Calculated properties

r2SCAN+rVV10 with HSE06 band edges run on chalcopyrite CdSiSb2, Cd on the Sb site finished: unpaired-spin count for q = +1 = 0.00, unpaired-spin count for q = 0 = 1, unpaired-spin count for q = -1 = 0.00
r2SCAN meta-GGA run on FeNi4 (space group Immm) finished: incompressibility = 212 GPa
HSE06 hybrid DFT run on Na3MoO3N (space group Pmn2_1) finished: ε_inf = 2.65, optical index n = 1.63, optical anisotropy Δn = 0.112, reflectivity below the band gap = 0.057, optical polarizability = 10.6 Å³ per formula unit
r2SCAN+U+rVV10 run on LiTl2MnBr6 (space group P2_1/c) finished: average net Bader charge per Li atom = 0.91 e, average net Bader charge per Tl atom = 0.72 e, average net Bader charge per Mn atom = 1.43 e, average net Bader charge per Br atom = -0.63 e